DFT results

formula & symmetry & case & functional & frequency at which the normalised accumulated lattice thermal conductivity for 100 nm crystallites reaches 50% [cm^-1] & frequency at which the normalised accumulated lattice thermal conductivity for 100 nm crystallites reaches 90% [cm^-1] \\
\hline
Ca2 O3 V1 & Immm & 600 K & r2SCAN+U & 144 & 294 \\
Cl2 Gd2 Ge1 & P-3m1 & 300 K & r2SCAN+rVV10 & 61 & 121 \\
La2ScGaO6 & P21/c & at 300 K & r2SCAN & 69 & 263 \\
europium trichloride & P2_1/m & 300 K & r2SCAN+rVV10 & 47 & 168 \\
Sr3As4 & Fdd2 & at 300 K & r2SCAN+rVV10 & 45 & 100 \\
K2 O6 Te1 Th1 & Fm-3m & 300 K & r2SCAN & 91 & 175 \\
Cr1 Se3 U1 & Pnma & 600 K & r2SCAN & 39 & 128 \\
LaBiAl2O6 & Imm2 & at 300 K & r2SCAN & 174 & 465 \\